Computed values

DFT (r2SCAN) gives Pd7MnAs2Te2 [I4/mmm] a nearest neighbours (Pd–As) of 2.43 Å, a nearest neighbours (Pd–Te) of 2.71 Å and a nearest neighbours (Mn–Pd) of 2.78 Å. DFT (r2SCAN) gives Y2Ni3Ge2 [C2/m] a nearest neighbours (Ni–Ge) of 2.40 Å and a nearest neighbours (Y–Ni) of 2.85 Å. r2SCAN+rVV10 gives CsScP2S7 [C2] a nearest neighbours (P–S) of 2.02 Å, a nearest neighbours (Sc–S) of 2.57 Å and a nearest neighbours (Cs–S) of 3.53 Å. r2SCAN+rVV10 predicts that Ba6P2I3Cl [C2/m] has a nearest neighbours (Ba–P) of 3.15 Å, a nearest neighbours (Ba–Cl) of 3.26 Å and a nearest neighbours (Ba–I) of 3.51 Å. r2SCAN+rVV10 predicts that ZnTl2RbCl5 [I4/mcm] has a nearest neighbours (Zn–Cl) of 2.26 Å, a nearest neighbours (Tl–Cl) of 3.14 Å and a nearest neighbours (Rb–Cl) of 3.45 Å. DFT (r2SCAN) predicts that Cr2LuCsO8 [P-3m1] has a nearest neighbours (Cr–O) of 1.60 Å, a nearest neighbours (Lu–O) of 2.18 Å and a nearest neighbours (Cs–O) of 3.26 Å. r2SCAN+rVV10 gives Ca6PoSe5 [C2/m] a nearest neighbours (Ca–Se) of 2.89 Å and a nearest neighbours (Ca–Po) of 3.12 Å. r2SCAN+U gives Cu3LaSr2O6 [P4/mmm] a nearest neighbours (Cu–O) of 1.81 Å, a nearest neighbours (La–O) of 2.51 Å and a nearest neighbours (Sr–O) of 2.74 Å.